- beta-indium monoselenide: PET-OMat-S+D3(BJ) (machine-learned potential) volume of the unit cell 236.2 Å³, number of formula units Z 4, volume per atom 29.53 Å³
- Sc2MnAl3 (R-3m, No. 166): r2SCAN volume of the unit cell (hexagonal axes, Z = 3) 319.0 Å³
- PtVMoS6 (Cm, No. 8): r²SCAN+rVV10 volume of the unit cell (Z = 2) 320.3 Å³
- Ti2BiSb (P21, No. 4): r2SCAN volume of the unit cell 164.7 Å³, number of atoms in the cell 8
- Li2PdBi (F-43m, No. 216): PBE volume of the unit cell 284.5 Å³, number of atoms in the cell 16
- Cr2MnCo (F-43m, No. 216): r2SCAN volume of the unit cell 199.4 Å³, number of formula units Z 4
- CuGeAsTe (R3m, No. 160): LDA volume of the unit cell (hexagonal axes, 12 atoms) 286.2 Å³
- β-strontium cyanamide: r²SCAN+D3 volume of the unit cell (hexagonal axes, 12 atoms) 204.2 Å³
- Ru5CoNi2 (I4/mmm, No. 139): PBEsol volume of the unit cell (Z = 2) 196.9 Å³
- Sm3Y2Pd2Sb (Pna21, No. 33): r2SCAN volume of the unit cell 869.1 Å³, number of atoms in the cell 32, volume per atom 27.16 Å³
- NbMoSi4 (P6222, No. 180): r2SCAN volume of the unit cell (18 atoms) 250.4 Å³
- antifluorite magnesium germanide (Fm-3m, No. 225): LDA volume of the unit cell 248.9 Å³, number of atoms in the cell 12
- RbSiHS (P21/m, No. 11): r²SCAN+rVV10 volume of the unit cell 183.3 Å³, number of atoms in the cell 8
- HfNbSnS6 (P-31c, No. 163): rev-vdW-DF2 volume of the unit cell (Z = 2) 394.3 Å³
- Tl2CoF5 (P4/mmm, No. 123): r2SCAN volume of the unit cell 144.8 Å³, number of formula units Z 1
- In2Al3N5 (C2/m, No. 12): r2SCAN volume of the unit cell 202.3 Å³, number of formula units Z 2
- La3Cu2Zn (P4/mmm): r2SCAN volume of the unit cell (Z = 1) 149.9 Å³
- Tl2LaInO4 (P2/m): r2SCAN volume of the unit cell 139.0 Å³, number of formula units Z 1
- La4Bi2AsN2 (C2/m, No. 12): r2SCAN volume of the unit cell 564.7 Å³, number of atoms in the cell 18, volume per atom 31.37 Å³
- Pb3Sc4O9 (R-3, No. 148): MACE-MPA-0 (machine-learned potential) volume of the unit cell (hexagonal axes) 683.9 Å³, number of atoms in the cell 48
- TaPt2 (I4/mmm): r2SCAN volume of the unit cell 97.23 Å³, number of atoms in the cell 6
- Sc5PtAu4 (P4/mmm): r2SCAN volume of the unit cell 190.9 Å³, number of formula units Z 1
- KLaSe2 (R-3m, No. 166): r2SCAN volume of the unit cell (hexagonal axes, 12 atoms) 389.3 Å³
- YGa2AlN4 (C2/m, No. 12): PBEsol volume of the unit cell (Z = 2) 171.1 Å³